Simulation summary

compound, space group, case, functional, remark, result
IrPS, P213, "O on S's site, in the growth that favours it most", r2SCAN with HSE06 band edges, -, formation energy with Fermi level at valence band top (charge 0) 0.92 eV; formation energy with Fermi level at valence band top (charge -1) 3.69 eV
ZrWAg intermetallic, "P4/nmm, tetragonal", -, hybrid DFT (HSE06), -, lowest optical phonon at the zone centre (negative if imaginary) 88.62 cm⁻¹
Tl4ICl3, "Cmmm, orthorhombic", -, hybrid DFT (HSE06), -, computed least direct gap 2.58 eV; computed band gap with spin-orbit coupling 2.29 eV; computed least direct gap with spin-orbit coupling 2.29 eV
amorphous aluminum hafnium silicon oxide (Al0.76Hf0.15Si0.09O1.62), -, -, r2SCAN+rVV10, a learned potential made the glass, harmonic heat capacity (500 K) 0.721 J/(g K); harmonic heat capacity (600 K) 0.759 J/(g K)